{"formula": "SnAu₄Ag₂", "sg": "Cmmm", "xc": "r2SCAN", "energy above the ground-state hull [meV per atom]": 112, "cohesive energy [eV atom⁻¹]": 3.22, "electronic DOS g(E_F) [per eV per atom]": 0.37, "γ_bare [mJ/(mol K²)]": 6.09, "theoretical density [g/cm3]": 13.32, "formation energy with SOC [eV atom⁻¹]": 0.034}
{"formula": "Sn₂Al₄La₃", "sg": "P6̄2m", "xc": "r2SCAN", "energy above the ground-state hull [meV per atom]": 69, "cohesive energy [eV atom⁻¹]": 4.22, "electronic DOS g(E_F) [per eV per atom]": 0.26, "γ_bare [mJ/(mol K²)]": 5.58, "theoretical density [g/cm3]": 5.53, "formation energy with SOC [eV atom⁻¹]": -0.586}
{"formula": "Mn₂SrP₂", "sg": "Fmmm", "xc": "PBEsol+DMFT", "electronic specific heat coefficient [mJ/(mol K²)]": 46.065}
{"formula": "ZrPt6In", "sg": "P4/mmm", "xc": "r2SCAN", "energy above the ground-state hull [meV per atom]": 0.0, "cohesive energy [eV atom⁻¹]": 6.09, "electronic DOS g(E_F) [per eV per atom]": 0.49, "γ_bare [mJ/(mol K²)]": 9.28, "theoretical density [g/cm3]": 17.62, "formation energy with SOC [eV atom⁻¹]": -0.778}
{"formula": "ordered MnSn₀.₅Si₀.₅", "sg": "Cmmm", "xc": "PBEsol+DMFT", "electronic specific heat coefficient [mJ/(mol K²)]": 13.318}
{"formula": "RhHf₂As", "sg": "P2₁/m", "xc": "r2SCAN", "energy above the ground-state hull [meV per atom]": 93, "cohesive energy [eV atom⁻¹]": 6.21, "electronic DOS g(E_F) [per eV per atom]": 0.59, "γ_bare [mJ/(mol K²)]": 5.56, "theoretical density [g/cm3]": 12.07, "formation energy with SOC [eV atom⁻¹]": -0.956}
{"formula": "ordered Mg₀.₅Hg₀.₅SnSe₂", "sg": "P2/m", "xc": "PET-OMAD-S (machine-learned potential)", "lowest zone-centre optic mode frequency (negative when imaginary) [cm^-1]": 36.54, "mean linear expansion coefficient α at 300 K [ppm/°C]": 22.50, "heat-capacity-weighted average of the mode Grüneisen parameters at 300 K": 2.289, "heat capacity at 300 K under constant pressure [J/(mol K)]": 101.84, "absolute entropy at 298.15 K [J/(mol K)]": 181.84}
{"formula": "CrMoV₂", "sg": "Fm3̄m", "xc": "PET-OMAD-S (machine-learned potential)", "lowest zone-centre optic mode frequency (negative when imaginary) [cm^-1]": 225.6, "mean linear expansion coefficient α at 300 K [ppm/°C]": 7.232, "heat-capacity-weighted average of the mode Grüneisen parameters at 300 K": 1.586, "heat capacity at 300 K under constant pressure [J/(mol K)]": 91.36, "absolute entropy at 298.15 K [J/(mol K)]": 102.80}
{"formula": "NiRhP", "sg": "F4̄3m", "xc": "PBEsol+DMFT", "electronic specific heat coefficient [mJ/(mol K²)]": 4.029}
{"formula": "CuAu3", "sg": "I4/mmm", "xc": "r2SCAN", "energy above the ground-state hull [meV per atom]": 17, "cohesive energy [eV atom⁻¹]": 3.56, "electronic DOS g(E_F) [per eV per atom]": 0.26, "γ_bare [mJ/(mol K²)]": 2.44, "theoretical density [g/cm3]": 16.82, "formation energy with SOC [eV atom⁻¹]": -0.027, "expt.": "CuAu3 (phase not stated): formation enthalpy = -16.1 kJ/mol (298 K)"}
{"formula": "ZnMn₃N antiperovskite", "xc": "r2SCAN", "vibrational entropy at 50 K [J/(mol K)]": 7.5, "vibrational entropy at 100 K [J/(mol K)]": 34.5, "vibrational entropy at 200 K [J/(mol K)]": 87.5, "vibrational entropy at 298 K [J/(mol K)]": 127.5, "vibrational entropy at 600 K [J/(mol K)]": 207.0, "vibrational entropy at 1000 K [J/(mol K)]": 269.0}
{"formula": "UMgBa₃S₆", "sg": "R3̄c", "xc": "r2SCAN+rVV10", "isochoric heat capacity C_V at T = 50 K [J/(mol K)]": 84, "isochoric heat capacity C_V at T = 100 K [J/(mol K)]": 172, "isochoric heat capacity C_V at T = 200 K [J/(mol K)]": 239, "isochoric heat capacity C_V at T = 298 K [J/(mol K)]": 256, "isochoric heat capacity C_V at T = 600 K [J/(mol K)]": 270, "isochoric heat capacity C_V at T = 1000 K [J/(mol K)]": 273}
{"formula": "WIn₂N₄", "sg": "Imma", "xc": "PET-MAD, harmonic, on a structure that the potential relaxed and DFT didn't", "upper-to-lower edge frequency ratio of the lowest phonon band gap (machine-learning potential, 1 if no gap)": 1.05, "zero-point energy from a machine-learned potential [meV per atom]": 65.5, "MLIP vibrational entropy S_vib at 298 K [J/(mol K)]": 146.3}
{"formula": "EuNi2Cu3", "sg": "P6/mmm", "xc": "r2SCAN", "energy above the ground-state hull [meV per atom]": 26, "cohesive energy [eV atom⁻¹]": 3.97, "electronic DOS g(E_F) [per eV per atom]": 0.94, "γ_bare [mJ/(mol K²)]": 13.26, "theoretical density [g/cm3]": 8.87}
{"formula": "Co2Al3", "sg": "I4/mmm", "xc": "r2SCAN", "energy above the ground-state hull [meV per atom]": 19, "cohesive energy [eV atom⁻¹]": 4.50, "electronic DOS g(E_F) [per eV per atom]": 0.24, "γ_bare [mJ/(mol K²)]": 2.85, "theoretical density [g/cm3]": 5.42}
{"formula": "a-Fe₅₁Ni₃₄B₁₅", "xc": "r2SCAN", "remark": "a learned potential made the glass", "vibrational entropy S_vib at 300 K [k_B per atom]": 3.24, "vibrational zero-point energy [meV per atom]": 44.2}
{"formula": "NiAs-type ScTe", "sg": "P6₃/mmc", "xc": "PBEsol", "absolute entropy at 298.15 K [J/(mol K)]": 74.50}
{"formula": "FeTb₂C₄", "sg": "Ibam", "xc": "r2SCAN", "specific heat (300 K) [J/(g K)]": 0.304, "electronic part of the specific heat [J/(mol K)]": 0.7}
{"formula": "MnSi₂", "sg": "Fm3̄m", "xc": "PBEsol+DMFT", "electronic specific heat coefficient [mJ/(mol K²)]": 36.09}
{"formula": "CdPtPd2", "sg": "P4/mmm", "xc": "PBEsol+DMFT", "electronic specific heat coefficient [mJ/(mol K²)]": 6.388}
{"formula": "Cs2KIrO6", "sg": "Fm-3m", "xc": "r2SCAN", "isochoric heat capacity C_V at T = 50 K [J/(mol K)]": 78, "isochoric heat capacity C_V at T = 100 K [J/(mol K)]": 125, "isochoric heat capacity C_V at T = 200 K [J/(mol K)]": 174, "isochoric heat capacity C_V at T = 298 K [J/(mol K)]": 203, "isochoric heat capacity C_V at T = 600 K [J/(mol K)]": 234, "isochoric heat capacity C_V at T = 1000 K [J/(mol K)]": 244}
{"formula": "non-crystalline Ga₁₂Te₈₈", "xc": "r2SCAN+rVV10", "remark": "a learned potential made the glass", "vibrational entropy S_vib at 300 K [k_B per atom]": 5.98, "vibrational zero-point energy [meV per atom]": 17.8}
{"formula": "La2Ir5AlB2", "sg": "P4/mbm", "xc": "r2SCAN", "energy above the ground-state hull [meV per atom]": 236, "cohesive energy [eV atom⁻¹]": 6.58, "electronic DOS g(E_F) [per eV per atom]": 0.25, "γ_bare [mJ/(mol K²)]": 5.9, "theoretical density [g/cm3]": 13.9, "formation energy with SOC [eV atom⁻¹]": -0.604}
{"formula": "Al₄Mn", "sg": "Im3̄m", "case": "at the lattice parameters of MnGa₄", "xc": "PBEsol+DMFT", "electronic specific heat coefficient [mJ/(mol K²)]": 12.805}
{"formula": "SiTe", "sg": "Cmc2₁", "xc": "r2SCAN+rVV10", "isochoric heat capacity C_V at T = 50 K [J/(mol K)]": 18.0, "isochoric heat capacity C_V at T = 100 K [J/(mol K)]": 28.0, "isochoric heat capacity C_V at T = 200 K [J/(mol K)]": 39.6, "isochoric heat capacity C_V at T = 298 K [J/(mol K)]": 44.4, "isochoric heat capacity C_V at T = 600 K [J/(mol K)]": 48.4, "isochoric heat capacity C_V at T = 1000 K [J/(mol K)]": 49.4}
{"formula": "Zn₂OS", "sg": "I4̄2d", "xc": "r2SCAN", "vibrational entropy at 50 K [J/(mol K)]": 9.2, "vibrational entropy at 100 K [J/(mol K)]": 30.4, "vibrational entropy at 200 K [J/(mol K)]": 70.8, "vibrational entropy at 298 K [J/(mol K)]": 102.8, "vibrational entropy at 600 K [J/(mol K)]": 166.8, "vibrational entropy at 1000 K [J/(mol K)]": 216.4}
{"formula": "non-crystalline 22La₂O₃-11GeO₂-67.1TeO₂ (mol%)", "xc": "r2SCAN+rVV10", "remark": "a learned potential made the glass", "vibrational entropy S_vib at 300 K [k_B per atom]": 3.02, "vibrational zero-point energy [meV per atom]": 59.4}
{"formula": "CaSr₂O₃", "sg": "P3̄m1", "xc": "PET-OMAD-S (machine-learned potential)", "absolute entropy at 298.15 K [J/(mol K)]": 155.52}
{"formula": "ahlfeldite (NiSeO₃·2H₂O)", "xc": "r2SCAN+U", "isochoric heat capacity C_V at T = 50 K [J/(mol K)]": 23, "isochoric heat capacity C_V at T = 100 K [J/(mol K)]": 66, "isochoric heat capacity C_V at T = 200 K [J/(mol K)]": 123, "isochoric heat capacity C_V at T = 298 K [J/(mol K)]": 157, "isochoric heat capacity C_V at T = 600 K [J/(mol K)]": 207, "isochoric heat capacity C_V at T = 1000 K [J/(mol K)]": 232}
{"formula": "Fe₁₅V₄Ti₄Si₉", "sg": "F4̄3m", "xc": "r2SCAN, harmonic, at constant volume", "harmonic heat capacity at 298 K by r2SCAN [J/(mol K)]": 694}
{"formula": "MoW₂SiC₄", "sg": "P3m1", "xc": "PBEsol+DMFT", "electronic specific heat coefficient [mJ/(mol K²)]": 9.544}
{"formula": "CoHf₂N", "sg": "Cmcm", "case": "uniaxial strain ε = -2.4% along [010]", "xc": "PBEsol+DMFT", "electronic specific heat coefficient [mJ/(mol K²)]": 8.052}